Compound & Space group & Functional & Remark & Result & measured \\
\hline
ordered IrBr0.5Cl2.5 & Cm, #8 & r²SCAN & - & D_calc 5.50 g/cm3; decomposition energy (negative if stable) 3 meV atom⁻¹; cohesive energy (E_coh) 3.43 eV/atom & - \\
a-TaTiOx (Ta:Ti = 61:39) & - & r2SCAN+rVV10 & a learned potential made the glass & material density 6.46 g/cm3 & - \\
Sn4H6Cl10Si4 & P-1 & HSE06+D3 & - & D_calc 2.374 g/cm3; mean NN distance 1.904 Å; a 6.998 Å; b-axis lattice constant 9.674 Å; unit-cell edge length c 10.17 Å; mean distance between the Sn site and its first-shell neighbors 1.706 Å & - \\
a-HfAlZrOx (Hf:Al:Zr = 66:22:12) & - & r2SCAN+rVV10 & a learned potential made the glass & material density 7.817 g/cm3; elastic modulus 142.616 GPa; average cation coordination number 5.952; mean bond distance 2.052 Å; formation energy per atom (E_form) -3.608 eV/atom & - \\
NaSi2N3 & P3_1, #144 & r²SCAN & - & D_calc 3.20 g/cm3; decomposition energy (negative if stable) 36 meV atom⁻¹; cohesive energy (E_coh) 5.31 eV/atom & - \\
Sc5GeTe5 & C2/m, #12 & r²SCAN & - & D_calc 5.31 g/cm3; decomposition energy (negative if stable) 20 meV atom⁻¹; cohesive energy (E_coh) 4.56 eV/atom; density of states at the Fermi energy 0.28 per eV per atom & - \\
cadmium pyrophosphate & C2/c, #15 & r²SCAN & - & D_calc 4.84 g/cm3; decomposition energy (negative if stable) -26 meV atom⁻¹; cohesive energy (E_coh) 4.74 eV/atom & Cd2P2O7 (P-1): density = 4.965 g/cm³ \\
Mn2CoB & Pnma & r²SCAN & - & D_calc 7.15 g/cm3; decomposition energy (negative if stable) 181 meV atom⁻¹; cohesive energy (E_coh) 4.51 eV/atom; density of states at the Fermi energy 0.55 per eV per atom & - \\
amorphous Al54P24Si22 oxide & - & r2SCAN+rVV10 & a learned potential made the glass & material density 2.536 g/cm3; elastic modulus 82.832 GPa; average cation coordination number 4.146; mean bond distance 1.687 Å; formation energy per atom (E_form) -2.928 eV/atom & - \\
LaBiSnS5 & Pnma, #62 & r2SCAN+rVV10 & - & D_calc 5.75 g/cm3; decomposition energy (negative if stable) 43 meV atom⁻¹; cohesive energy (E_coh) 4.31 eV/atom & - \\
ordered HgSe0.6Te0.4 & C2/m, #12 & r²SCAN & - & D_calc 9.647 g/cm3; mean NN distance 2.821 Å; a 13.89 Å; b-axis lattice constant 4.117 Å; unit-cell edge length c 10.27 Å; interaxial angle β in the conventional cell 118.8 degrees & - \\
a-TaZrOx (Ta:Zr = 72:28) & - & r2SCAN+rVV10 & a learned potential made the glass & material density 7.14 g/cm3 & - \\